Calculated properties

* CsNaZn₂AsP (space group P4mm, #99), periodic 1/1 multilayer: rSCAN (remark: doubtful: it includes the strain energy of another functional's geometry) formation energy -0.49 eV per atom